{"compound": "TmIr", "space_group": "Pm-3m", "method": "r²SCAN", "wavelength at the reflectance minimum [nm]": 440, "reflectivity at the bottom of the spectral dip [%]": 23}
{"compound": "NaCa3RuO6 (sodium calcium ruthenium oxide)", "space_group": "R-3c", "system": "at 300 K", "method": "r²SCAN", "lattice thermal conductivity κL in the a direction [W m⁻¹ K⁻¹]": 4.3, "lattice thermal conductivity along the b axis [W m⁻¹ K⁻¹]": 4.3, "lattice thermal conductivity along the c axis [W m⁻¹ K⁻¹]": 5.5}
{"compound": "RuAsSe", "space_group": "P21/c", "method": "r²SCAN shifted to the HSE06 gap", "RI at 589 nm (along b)": 4.42, "refractive index (589 nm, 38° from c)": 4.57, "n (λ = 589 nm, E at 16° to a)": 5.12}
{"compound": "cobalt aluminide (111) on top of Sr3P2O8 (0001)", "method": "r²SCAN+rVV10", "remark": "this method failed a lab check: work of separation", "work of separation (WoS) [J/m^2]": 0.73}
{"compound": "Li6NaO6Sb", "space_group": "R-3m", "method": "r²SCAN shifted to the HSE06 gap", "direct-transition absorption onset at α = 1 × 10⁴ cm⁻¹ [eV]": 5.25, "calculated optical absorption onset relative to Eg [eV]": 0.57, "direct-transition absorption onset at α = 10 × 10⁴ cm⁻¹ [eV]": 5.78, "direct contribution to the absorption coefficient at 589 nm [per μm]": 0.00, "limiting efficiency of a 0.5-micrometre-thick solar cell based on the direct absorption spectrum [%]": 0.0}
{"compound": "BaSrAl4O8 (barium strontium aluminum oxide)", "space_group": "P-31m", "method": "MACE-MPA-0 (machine-learned potential)", "elastic stiffness coefficient c44 [GPa]": 40.93, "Poisson's ratio (Hill)": 0.283, "longitudinal sound velocity vl (polycrystalline) [km s⁻¹]": 6.358, "polycrystalline transverse sound velocity [km s⁻¹]": 3.499, "Debye temperature from elastic constants [K]": 481.1}
{"compound": "YTi2Rh3 intermetallic", "space_group": "P4/mmm", "method": "r²SCAN", "nearest-neighbour bond length d(Ti–Rh) [Å]": 2.58, "minimum Y–Y interatomic distance [Å]": 3.09}
{"compound": "Pd13S2 (palladium sulfide)", "space_group": "P-1", "method": "r²SCAN", "remark": "metallic, and in good metals electrons carry most of the heat", "bulk-to-shear modulus ratio": 6.53, "longitudinal wave speed cL [km s⁻¹]": 4.14, "transverse wave speed cT [km s⁻¹]": 1.48, "average sound velocity [km s⁻¹]": 1.68, "Debye temperature TD [K]": 201, "κ_min [W m⁻¹ K⁻¹]": 0.64}
{"compound": "MnInSn2Se5 (manganese indium tin selenide)", "space_group": "Cmc21", "method": "r²SCAN+rVV10", "average Bader volume per Mn atom [Å^3]": 12.7, "average Bader volume per In atom [Å^3]": 19.2, "average Bader volume per Sn atom [Å^3]": 25.9, "average Bader volume per Se atom [Å^3]": 30.8}
{"compound": "triclinic EuMo6S8", "method": "r²SCAN", "ρ [g/cc]": 5.78}
{"compound": "PuV3O9", "space_group": "C2/c", "method": "r²SCAN+U", "volume [A^3/atom]": 19}
{"compound": "CdGaGeInN4", "space_group": "I-4", "system": "-3% uniaxial strain along [100], other dimensions held", "method": "PBEsol", "hole eff. mass (directional harmonic avg.) [m₀]": 0.256, "ΔE vs. the undeformed cell [meV/atom]": 8.947, "uniaxial stress σ (positive in tension) [GPa]": -7.121}
{"compound": "BBa2BrO3", "space_group": "P-3m1", "system": "substitutional K on the Ba site (KBa), site 2d at 1/3 2/3 0.7", "method": "r²SCAN with HSE06 band edges", "remark": "further charges may be stable", "photoluminescence linewidth at 300 K for recombination of a conduction-band electron with the defect in charge state 0 [eV]": 0.71}
{"compound": "Lu2BiO2", "space_group": "I4/mmm", "method": "SOGGA", "N(E) within ~0.2 eV of EF [states/eV per atom]": 0.110}
{"compound": "PtPdZn4", "space_group": "C2/m", "system": "(100) surface, 4.1 Å film", "method": "r²SCAN", "average distance from each atom to its closest neighbor [Å]": 2.568, "slab thickness d between the centres of the outermost atoms [Å]": 2.535, "minimum distance between any two atoms [Å]": 2.535}
{"compound": "S4Sc5Si", "space_group": "I4/m", "method": "r²SCAN", "stiffness coefficient c16 [GPa]": 21.3}